1. HfPt₂Se₃Te₃ (No. 157): r2SCAN+D3(BJ) conventional cell volume 238.8 Å³, number of atoms in the cell 9
2. MgZn5STe3Se2 (Pm): DFT-PBEsol conventional cell volume (Z = 1) 301.1 Å³
3. TlGaSb₂O₈ (No. 44): r2SCAN+rVV10 conventional cell volume (Z = 2) 283.0 Å³
4. RbGaRu₂O₆ (rubidium gallium ruthenium oxide) (No. 11): r2SCAN+rVV10 conventional cell volume (Z = 2) 300.4 Å³
5. C₂N₂O₆S₂ (No. 15): r2SCAN+D3(BJ) (remark: doubtful) conventional cell volume 614.1 Å³, number of formula units Z 4
6. C11H20Cl2GeN2 (Cc): r2SCAN+rVV10 conventional cell volume (144 atoms) 1394 Å³, volume per atom 9.680 Å³
7. Ca2In4SO7 (R3m): SevenNet-0 (machine-learned potential) conventional cell volume (hexagonal axes) 655.9 Å³, number of formula units Z 3
8. GaN (gallium(III) nitride): DFT (r2SCAN) conventional cell volume 45.74 Å³, number of formula units Z 2
9. LuOF (lutetium oxyfluoride) (No. 166): hybrid DFT (HSE06) conventional cell volume (hexagonal axes, 18 atoms) 225.6 Å³
10. Ta3S8Br6 (P-1): r2SCAN+rVV10 conventional cell volume (Z = 2) 881.3 Å³, volume per atom 25.92 Å³
11. intermetallic Cd₃Zn₂Sn (No. 123): SOGGA conventional cell volume (Z = 1) 116.8 Å³
12. Li₂BeS₂ (lithium beryllium sulfide) (No. 72): DFT-PBEsol conventional cell volume (20 atoms) 287.3 Å³
13. NaMgSb (sodium magnesium antimonide) (No. 129): DFT-PBEsol conventional cell volume (6 atoms) 162.2 Å³
14. MgCu2SiSe4 (I-42m): DFT-PBEsol conventional cell volume (Z = 2) 346.0 Å³
15. NbOF (No. 47): DFT (r2SCAN) conventional cell volume 271.5 Å³, number of atoms in the cell 15, volume per atom 18.10 Å³
16. Pd2AsTe (P21/c): PET-MAD-S 1.6 (machine-learned potential) conventional cell volume 316.1 Å³, number of atoms in the cell 16
17. Au (Im-3m): DFT-PBEsol conventional cell volume (2 atoms) 34.53 Å³
18. LaAuCd (P-62m): DFT (r2SCAN) conventional cell volume 227.2 Å³, number of atoms in the cell 9
19. TiMoCN (No. 160): SCAN conventional cell volume (hexagonal axes) 119.8 Å³, number of formula units Z 3
20. MnFe₂NiGe₂ (manganese iron nickel germanide) (No. 156): DFT-PBEsol conventional cell volume 70.52 Å³, number of atoms in the cell 6, volume per atom 11.75 Å³
21. BaLa₂MnO₆ (barium lanthanum manganese oxide) (No. 71): r2SCAN+U conventional cell volume 618.8 Å³, number of atoms in the cell 40
22. W2MoS6 (Cm): PET-OMat-S+D3(BJ) (machine-learned potential) conventional cell volume (18 atoms) 316.5 Å³
23. YAu₂InSe₅ (yttrium gold indium selenide) (No. 1): r2SCAN+rVV10 conventional cell volume 481.1 Å³, number of atoms in the cell 18
24. Ti₃Sb (titanium antimonide) (No. 221): DFT (r2SCAN) conventional cell volume 71.60 Å³, number of formula units Z 1, volume per atom 17.90 Å³